Ta₂O₃ in P4/m, no. 83 / r2SCAN / D_calc 11.29 g/cc / ΔE vs. competing phases 85 meV atom⁻¹ / cohesive energy of the solid 7.42 eV atom⁻¹ / D(E_F) 0.19 per eV per atom
V4Re3 in I4/mmm / r2SCAN / D_calc 13.15 g/cc / mean distance to the closest neighbouring atom 2.600 angstrom / lattice parameter a 3.015 angstrom / unit cell dimension c 21.18 angstrom / average distance from the Re site to its first coordination shell 2.761 angstrom
rock-salt zinc(II) sulfide in Fm-3m, no. 225 / r2SCAN / D_calc 4.990 g/cc / mean distance to the closest neighbouring atom 2.531 angstrom / lattice parameter a 5.062 angstrom / average distance d_avg from S to the 6 nearest atoms 2.531 angstrom; vs observed: ZnS (phase not stated): density = 4100 kg/m³ (Ag-activated scintillator)
MgCdO₂ in R3m, no. 160 / r2SCAN / D_calc 5.020 g/cc / mean distance to the closest neighbouring atom 2.022 angstrom / lattice parameter a 3.370 angstrom / unit cell dimension c 17.02 angstrom / d_min(Cd–any atom) 2.166 angstrom
TiTaCu in P4/nmm, no. 129 / r2SCAN / D_calc 10.46 g/cc / mean distance to the closest neighbouring atom 2.687 angstrom / lattice parameter a 3.203 angstrom / unit cell dimension c 9.048 angstrom / average distance d_avg from Ta to the 14 nearest atoms 2.976 angstrom
Sr2ZnNbO6 in P21/c / r2SCAN / D_calc 5.67 g/cc
VBe₁₆Sn₇Ge₈As₃₂ in P-4, no. 81 / r2SCAN / D_calc 4.98 g/cc / ΔE vs. competing phases 33 meV atom⁻¹ / cohesive energy of the solid 3.53 eV atom⁻¹ / D(E_F) 0.00 per eV per atom
EuRh3B in Pm-3m / r2SCAN / D_calc 10.4 g/cc
amorphous Zn57In29Mg8Ga6 oxide / r2SCAN+rVV10 (remark: a learned potential made the glass) / material density 5.862 g/cc / Young's modulus (Y) 104.028 GPa / mean cation coordination number 4.646 / mean nearest-neighbour bond distance 2.042 angstrom / formation energy -1.740 eV atom⁻¹
amorphous La76Sc24 oxide / r2SCAN+rVV10 (remark: a learned potential made the glass) / material density 5.861 g/cc / Young's modulus (Y) 85.381 GPa / mean cation coordination number 6.250 / mean nearest-neighbour bond distance 2.382 angstrom / formation energy -3.693 eV atom⁻¹
Pd3Tl2S2 in R-3m / r2SCAN+rVV10 / D_calc 9.52 g/cc / ΔE vs. competing phases -28 meV atom⁻¹ / cohesive energy of the solid 3.86 eV atom⁻¹ / D(E_F) 0.47 per eV per atom
thiospinel ZnCo₂S₄ / r2SCAN / D_calc 4.70 g/cc / ΔE vs. competing phases 5 meV atom⁻¹ / cohesive energy of the solid 3.89 eV atom⁻¹
RhCu₂ in P-62m, no. 189 / r2SCAN / D_calc 10.03 g/cc / mean distance to the closest neighbouring atom 2.518 angstrom / lattice parameter a 7.220 angstrom / unit cell dimension c 2.530 angstrom / average distance from the Rh site to its 11 nearest neighbors 2.576 angstrom
RbTlAl₂O₄ in Pbca, no. 61 / r2SCAN / D_calc 5.59 g/cc / ΔE vs. competing phases 2 meV atom⁻¹ / cohesive energy of the solid 5.23 eV atom⁻¹
glassy Ta–Si (80 at.% Ta and 20 at.% Si) / r2SCAN (remark: a learned potential made the glass) / material density 14.3 g/cc
CsP₃O₈ in P-3, no. 147 / r2SCAN / D_calc 3.53 g/cc / ΔE vs. competing phases 10 meV atom⁻¹ / cohesive energy of the solid 5.05 eV atom⁻¹
NbVTe4 in P-3m1, 2 + 2 superlattice / rev-vdW-DF2 / D_calc 7.071 g/cc / mean distance to the closest neighbouring atom 2.751 angstrom / lattice parameter a 3.647 angstrom / unit cell dimension c 26.68 angstrom / average distance d_avg from Nb to the 6 nearest atoms 2.802 angstrom / average distance d_avg from V to the 6 nearest atoms 2.700 angstrom
Li₄B₄TeSSe₆ in P1, no. 1 / HSE06 / D_calc 4.121 g/cc / mean distance to the closest neighbouring atom 2.159 angstrom / lattice parameter a 5.610 angstrom / cell parameter along the b axis 5.890 angstrom / unit cell dimension c 10.12 angstrom
PdCuTe₂Se₂ in P2/m, no. 10, m/n superlattice, m = 3, n = 3 / r2SCAN / D_calc 7.345 g/cc / mean distance to the closest neighbouring atom 2.555 angstrom / lattice parameter a 5.022 angstrom / cell parameter along the b axis 11.60 angstrom / unit cell dimension c 6.801 angstrom / lattice angle β of the conventional cell 93.18 °
TiTa₅C₃ in C2/m, no. 12 / r2SCAN / D_calc 13.2 g/cc
Ca4GeSe5 in P21/m / r2SCAN+rVV10 / D_calc 4.12 g/cc / cohesive energy of the solid 4.53 eV atom⁻¹
TaMnB in Pnma, no. 62 / r2SCAN / D_calc 12.07 g/cc / ΔE vs. competing phases 53 meV atom⁻¹ / cohesive energy of the solid 6.33 eV atom⁻¹ / D(E_F) 0.54 per eV per atom
CuPt-ordered GaAlAs₂ / r2SCAN / D_calc 4.48 g/cc / ΔE vs. competing phases 3 meV atom⁻¹ / cohesive energy of the solid 3.58 eV atom⁻¹
amorphous Hf50Y50 oxide / r2SCAN+rVV10 (remark: a learned potential made the glass) / material density 7.456 g/cc / Young's modulus (Y) 132 GPa / mean cation coordination number 6.49 / mean nearest-neighbour bond distance 2.209 angstrom / formation energy -3.82 eV atom⁻¹